Calculated properties

According to MACE-MPA-0 (machine-learned potential), Nb2V6SiGe3 (C2) has a cell volume V (24 atoms) of 352.9 Å³.
According to PW91, rock-salt ScSb (Fm-3m) has a cell volume V of 203.2 Å³ and a number of formula units Z of 4.